Simulation summary

formula & space group & method & remark & result \\
\hline
ThSeF2 & Pmmn & r2SCAN & - & volume of the unit cell 139.0 Å³; number of atoms in the cell 8 \\
MnIr4 & I4/m & r2SCAN & not the ground state & volume of the unit cell (10 atoms) 140.5 Å³ \\
Cu$_{2}$HgSiSeTe$_{3}$ & No. 1 & PBEsol & - & volume of the unit cell 421.8 Å³; number of atoms in the cell 16; volume per atom 26.37 Å³ \\
Mg$_{2}$RhZn$_{6}$ & No. 164 & r2SCAN & - & volume of the unit cell (Z = 1) 143.8 Å³ \\
AgAl3 & I4/mmm & MACE-MPA-0 (machine-learned potential) & - & volume of the unit cell 135.3 Å³; number of atoms in the cell 8 \\
RePt$_{3}$S$_{8}$ & No. 12 & rVV10 & - & volume of the unit cell 461.5 Å³; number of atoms in the cell 24 \\
CaSnAs & No. 129 & PBEsol & - & volume of the unit cell 157.9 Å³; number of atoms in the cell 6 \\
TeSe$_{2}$ & No. 164 & HSE06+D3(BJ) & - & volume of the unit cell (3 atoms) 75.57 Å³ \\
Mg3Pd12Au & P4/mmm & r2SCAN & - & volume of the unit cell 244.0 Å³; number of atoms in the cell 16; volume per atom 15.25 Å³ \\
In3Ga2P2As3 & R3m & r2SCAN+D3(BJ)-ATM+SOC & - & volume of the unit cell (hexagonal axes) 744.0 Å³; number of atoms in the cell 30 \\
SrIrF$_{6}$ & No. 148 & HISS & - & volume of the unit cell (hexagonal axes, 24 atoms) 475.5 Å³ \\
L12 Fe$_{3}$Al & - & r2SCAN & - & volume of the unit cell 48.36 Å³; number of atoms in the cell 4 \\